Calculated properties

We ran DFT (PBEsol) on NiMgO2 (P4/mmm) and found that its net magnetic moment is 0.09 μB/formula unit.
We ran r2SCAN meta-GGA on Sn2Pd2Sr (I4/mmm) and found that its total magnetic moment is 0.00 μB/formula unit.
When Er2Ba3O5I2 (I4/mmm) is calculated with r2SCAN meta-GGA (remark: 4f moments left out), the magnetic moment is 0.00 μB/formula unit.
When CoPd2 (P4/nmm) is calculated with r2SCAN meta-GGA, the total magnetic moment is 2.5 μB per formula unit.